BaxSr1−xTiO3 (x = 0.5)/PbHfxGe1−xO3 (x = 0.25) heterojunction, strained to KSbO3 (001); a dielectric-dependent hybrid+SOC; valence band offset (Ba0.5Sr0.5TiO3 relative to PbHf0.25Ge0.75O3) -0.597 eV; calculated energy gap of Ba0.5Sr0.5TiO3 3.268 eV; calculated energy gap of PbHf0.25Ge0.75O3 2.952 eV
Al1 C1 Fe2 Ru1 [P4/mmm], ↑↑ spin arrangement; DFT (r2SCAN); calculated energy gap 0.00 eV
Ag7 Ca1 F12 [Immm]; DFT (r2SCAN); first-neighbor distance r(Ag–F) 2.08 angstrom; first-neighbor distance r(Ca–F) 2.26 angstrom
F2 I1 Na1 O2 [Cmcm]; DFT (r2SCAN); first-order pressure coefficient of the electronic gap -52.7 meV/GPa; calculated slope of E_g versus the natural logarithm of volume 1.64 eV; calculated slope of the minimum direct gap vs. ln(V/V_0) 0.98 eV; modulus of hydrostatic compression 31.1 GPa